Calculated properties

MoVLiO₆ (space group P2) by r2SCAN+U => unit-cell volume 177.1 Å³, number of atoms in the cell 9
CoCuAl (space group P3m1) by DFT (PBEsol) => cell volume (3 atoms) 36.06 Å³
ZrNF (space group R3̄m) by r2SCAN meta-GGA => unit cell volume (hexagonal axes, Z = 6) 212.0 Å³
Ge4TeSe3 (space group R3m) by PET-MAD-S 1.6 (machine-learned potential) (remark: doubtful: it relaxed to a cell whose proportions differ from the given one's by over 8%) => volume of the unit cell (hexagonal axes, 24 atoms) 607.2 Å³, volume per atom 25.30 Å³
CuBS₂ (space group P4̄m2) by r2SCAN meta-GGA => unit cell volume 56.44 Å³, number of formula units Z 1
GaAlSrB₂O₇ (space group R3) by MACE-MPA-0 (machine-learned potential) => unit cell volume (hexagonal axes, 36 atoms) 529.6 Å³
Li₂O (space group Fm3̄m) by DFT (PBEsol) => unit cell volume (12 atoms) 96.21 Å³
Zn₂AuCuY₄ (space group Pmm2) by SOGGA => cell volume V 170.8 Å³, number of formula units Z 1